First-principles data

With r2SCAN meta-GGA, we obtain for Na3Mg2F7 (space group I4/mmm) a mean electron effective mass of 0.58 m_e.

Calculations on Pb2SrS3 (space group P-3m1) with DFT-LDA yield a mean electron effective mass of 0.22 m_e.

Calculations on C8H17N3O4 (space group P21) with r2SCAN+rVV10 yield a mean electron effective mass of 7.90 m_e.

Calculations on InGa6P7 (space group I-4m2) (-1% biaxial strain in the (110) plane) with DFT (PBEsol) yield a mean electron effective mass of 0.32 m_e.

Calculations on LiTlHgTe2 (space group C2/m) with DFT (PBEsol) yield a mean electron effective mass of 0.18 m_e.

Calculations on KGaSnSeS3 (space group P1) with mBJ yield a mean electron effective mass of 0.83 m_e.

With rSCAN, we obtain for In2Al2PSb3 (space group Cmm2) a mean electron effective mass of 0.17 m_e.

With r2SCAN+D3(BJ), we obtain for C24H15F6O8NS8 (space group P-1) a mean electron effective mass of 3.72 m_e.

Calculations on Li8HfO6 (space group R-3) with r2SCAN meta-GGA yield a mean electron effective mass of 2.10 m_e.

With r2SCAN meta-GGA, we obtain for RbNaTlF3 (space group P21/m) a mean electron effective mass of 0.61 m_e.

With r2SCAN+U, we obtain for FeZrF6 (space group P-1) a mean electron effective mass of 9.80 m_e.

Calculations on Na5Al3F14 (space group P4/mnc) with r2SCAN meta-GGA yield a mean electron effective mass of 0.57 m_e.

Calculations on KSrSb (space group P4/nmm) with r2SCAN meta-GGA yield a mean electron effective mass of 0.26 m_e.

With r2SCAN+U+rVV10, we obtain for FeCr2O8(NO2) (space group C2/m) a mean electron effective mass of 20.00 m_e.

Calculations on NaBa2AgO4 (space group P4/mmm) with r2SCAN meta-GGA yield a mean electron effective mass of 0.81 m_e.

With r2SCAN meta-GGA, we obtain for Ga7N2P5 (space group I-4m2) a mean electron effective mass of 0.13 m_e.

With r2SCAN+rVV10, we obtain for Ca2AsCl (space group C2/c) a mean electron effective mass of 0.47 m_e.

Calculations on C10H24CdCl2N4S2 (space group P-1) with r2SCAN+rVV10 yield a mean electron effective mass of 3.40 m_e.

With r2SCAN+rVV10, we obtain for Cs3Sm2DySe6 (space group C2/m) a mean electron effective mass of 0.47 m_e.

With DFT (PBEsol), we obtain for KTlAu2I4 (space group I222) (-2.4% (010) biaxial strain) (remark: doubtful) a mean electron effective mass of 0.79 m_e.

Calculations on Ba4P2O (space group Cmce) with r2SCAN+rVV10 yield a mean electron effective mass of 0.46 m_e.

With r2SCAN+rVV10, we obtain for C16H14Cl2N4OZn (space group P-1) a mean electron effective mass of 4.40 m_e.

With AK13, we obtain for PbCd2Hg2Se5 (space group I-4m2) a mean electron effective mass of 0.29 m_e.

With MGGAC, we obtain for lithium niobate-type MgTiO3 (+1.5% uniaxial deformation along [1-100]) (remark: doubtful) a mean electron effective mass of 1.89 m_e.